Simulation summary

Calculations on lead pyrosulfate (space group C2/c) with r2SCAN+rVV10 yield a cell volume (Z = 4) of 528.8 Å³. With PET-MAD-S 1.6 (machine-learned potential), we obtain for HfPt₇ (space group Fmmm) a unit cell volume of 503.9 Å³ and a number of atoms in the cell of 32. With GGA-PBE, we obtain for LiCu₃ (space group I4/mmm) a conventional cell volume of 96.90 Å³ and a number of atoms in the cell of 8. With GGA-PBEsol, we obtain for Sr₂PdAg (space group P4/mmm) a unit cell volume (Z = 1) of 105.6 Å³ and a volume per atom of 26.40 Å³. Calculations on PbSi₃ (space group P4̄m2) with PET-OMAD-S (machine-learned potential) yield a unit cell volume of 96.65 Å³ and a number of atoms in the cell of 4. Calculations on In2PAs (space group P3m1) with PET-MAD-S 1.6 (machine-learned potential) yield a unit cell volume of 108.2 Å³ and a number of formula units Z of 1. Calculations on In₂GaAsP₂ (space group P4mm) with PET-OMAD-S (machine-learned potential) yield a cell volume (Z = 1) of 124.0 Å³. With HISS, we obtain for Sr₂RuZnO₆ (space group I4/m) a cell volume V of 240.2 Å³ and a number of formula units Z of 2. With r2SCAN+rVV10, we obtain for Sn₅MgO₆ (space group P4mm) a unit-cell volume (12 atoms) of 207.6 Å³. Calculations on Ca₉Si₃Sb₂ (space group Pnma) with r²SCAN yield a conventional cell volume (Z = 4) of 1716 Å³. With DFT-LDA, we obtain for Rb₄HClBr₂ (space group P2/m) a conventional cell volume (8 atoms) of 265.6 Å³. Calculations on NbWSe2S2 (space group Pm) with GFN1-xTB (tight binding) yield a unit cell volume (6 atoms) of 102.6 Å³. With PET-OMat-S (machine-learned potential), we obtain for Lu₄N₂S₂Se (space group C2/m) a conventional cell volume (Z = 2) of 368.7 Å³ and a volume per atom of 20.48 Å³. Calculations on InGa6Sb7 (space group R3) with GGA-PBEsol yield a conventional cell volume (hexagonal axes) of 1233 Å³ and a number of atoms in the cell of 42. Calculations on Ti2SnC MAX phase (space group P63/mmc) with HSEsol yield a volume of the unit cell of 115.0 Å³ and a number of atoms in the cell of 8. With vdW-DF3-opt1, we obtain for TaTi₂C (space group Cmmm) a cell volume (8 atoms) of 112.6 Å³. With SG4, we obtain for Mg₆Zn₂N (space group P4/mmm) a unit cell volume of 155.1 Å³ and a number of formula units Z of 1. With HSE, we obtain for Hf₂RhPt₃ (space group P4mm) a cell volume V (6 atoms) of 101.5 Å³ and a volume per atom of 16.92 Å³. Calculations on Cu2InScO4 (space group P-3m1) with GGA-PBE yield a unit cell volume (Z = 1) of 109.4 Å³. Calculations on Ti₇AlN₂ (space group Fm3̄m) with r²SCAN yield a conventional cell volume (40 atoms) of 566.7 Å³. With r²SCAN, we obtain for monoclinic UFeGe (space group P2₁/m) a conventional cell volume (Z = 4) of 215.8 Å³. With GGA-PBEsol, we obtain for AuLi (space group P63/mmc) a unit cell volume of 72.22 Å³, a number of formula units Z of 2 and a volume per atom of 18.05 Å³. Calculations on Cu3Fe3Sc5CrO15 (space group P31m) with r2SCAN+U yield a unit cell volume (Z = 1) of 318.6 Å³. Calculations on Ti6IrSb (space group Pm-3) with r²SCAN yield a volume of the unit cell of 132.4 Å³ and a number of formula units Z of 1.